Calculated properties

Crystal, Space group, Functional, Spectral extent of optical hyperbolicity [eV], "Mean ε2 over 800–2500 nm (interband only, no Drude term)"
Ba2AgZn, "Amm2, orthorhombic", DFT-r2SCAN, 0.00, 33
Sc2Mg2InGa, "P-6m2, hexagonal", DFT-r2SCAN, 0.00, 32
SrPd2InGa, "P4/nmm, tetragonal", DFT-r2SCAN, 0.00, 39
Tb4Ni13C4, Cmmm, DFT-r2SCAN, 0.00, 38
SrCu2, "P6/mmm, hexagonal", DFT-r2SCAN, 0.00, 20
Bi2SbTe, "R-3m, rhombohedral", r²SCAN+rVV10, 0.00, 41
Sc5GeSe5, "C2/m, monoclinic", DFT-r2SCAN, 0.00, 3.6
Mg6IrGa2, "P-62m, hexagonal", DFT-r2SCAN, 0.00, 53
PdPt6Sb, "P4/mmm, tetragonal", DFT-r2SCAN, 0.00, 59
Cu5Sn, "C2/m, monoclinic", DFT-r2SCAN, 0.00, 22
Sr2MgCu4Si3, "P-4m2, tetragonal", DFT-r2SCAN, 0.00, 26
CoRh3Zn2, "P4/mmm, tetragonal", DFT-r2SCAN, 0.00, 38